Simulation summary

When orthorhombic Sc3PdSe in No. 63 is calculated with r2SCAN meta-GGA, the C11 is 138 GPa, the C12 is 63.7 GPa, the C13 is 47.4 GPa, the C22 is 108 GPa, the C23 is 71.0 GPa and the C33 is 135 GPa.
We ran r²SCAN+rVV10 on In12Ge11Te77 glass (remark: a learned potential made the glass; its conductivities tend to be high) and found that its minimum thermal conductivity at 300 K (Cahill-Pohl model) is 0.25 W/(m·K), its high-temperature limit of the Cahill-Pohl minimum thermal conductivity is 0.25 W/(m·K), its longitudinal sound velocity v_l is 2.31 km/s and its transverse sound velocity is 1.23 km/s.
We ran r²SCAN+rVV10 on a random solid solution of Zn0.5Cd0.5Te in No. 186 and found that its average volume per atom is 31 Å³ per atom.
When trigonal SrPbMgH6 in No. 156 is calculated with SCAN0, the energy at which optical absorption first reaches 10 per micrometre is 4.476 eV, the reflectivity R(λ = 589 nm) is 17.11 %, the 589 nm refractive index is 2.411, the extinction coefficient at 589 nm is 0.000, the 193 nm refractive index is 2.035 and the extinction coefficient at 193 nm is 2.136.
When Zr5NbC6 in C2/m is calculated with r2SCAN meta-GGA, the elongation of the equilibrium crystal shape is 1, the Wulff shape flatness is 1, the Wulff area ratio A_{hkl}/A_total for the dominant form is 67 %, the surface energy weighted by Wulff facet area fractions is 1.62 J/m^2, the E_form (5 nm NP) is -0.765 eV per atom and the sphericity of the equilibrium crystal shape is 0.81.
When orthorhombic Mn4BiSb3 in No. 25 is calculated with r2SCAN meta-GGA, the C44 is 44.9 GPa, the C55 is 25.7 GPa and the C66 is 45.0 GPa.
When Ca4PdAg3 in P4/mmm is calculated with r2SCAN meta-GGA, the compression modulus is 44 GPa.
When monoclinic Ca2Pd6InB in No. 12 is calculated with r2SCAN meta-GGA, the imaginary dielectric function ε_2 (interband only) at 0.5 eV is 35, the imaginary dielectric function ε_2 (interband only) at 0.75 eV is 30, the imaginary dielectric function ε_2 (interband only) at 1 eV is 26, the imaginary dielectric function ε_2 (interband only) at 1.25 eV is 23, the imaginary dielectric function ε_2 (interband only) at 1.5 eV is 17 and the imaginary dielectric function ε_2 (interband only) at 2 eV is 22.
We ran rVV10 on Kr in Pm-3n (at 1.5 GPa) and found that its average volume per atom is 37 Å³ per atom.
When tetragonal Ag4Te in No. 87 is calculated with r2SCAN meta-GGA, the abs. cross section per particle volume (small sphere in water, 400–700 nm) is 17 μm²/μm³ and the abs. cross section per particle volume (small sphere in water, 700–1350 nm) is 5.6 μm²/μm³.
When NiCo8S8 in Fm-3m is calculated with r2SCAN meta-GGA, the average volume per atom is 14 Å³ per atom.
When orthorhombic LiV2O5 in No. 31 is calculated with r²SCAN+U, the average net Bader charge per Li atom is 0.93 e, the average net Bader charge per V atom is 2.23 e and the average net Bader charge per O atom is -1.08 e.
We ran r2SCAN meta-GGA on a dilute In solute in WC-type MoN in P-6m2 (remark: it replaces Mo; with a chemical potential of 0.0 eV for the replaced atom) and found that its impurity solution energy relative to its pure element is 2.31 eV.
When Ar migration by the interstitial mechanism in CdTe in F-43m (zinc-blende, charge 0) is calculated with r2SCAN meta-GGA, the energy barrier for three-dimensional migration is 0.92 eV.
We ran r²SCAN with HSE06 band edges on Ti at the Al position (TiAl) in sapphire (alumina) and found that its number of unpaired electrons in the +1 charge state is 0.00, its number of unpaired electrons in the 0 charge state is 1 and its number of unpaired electrons in the -1 charge state is 2.
When monoclinic NaSr2PuO6 in No. 14 (T/K = 600) is calculated with r2SCAN meta-GGA, the frequency ω at which the normalized cumulative κ_L reaches 50% is 47 cm^-1 and the frequency ω at which the normalized cumulative κ_L reaches 90% is 462 cm^-1.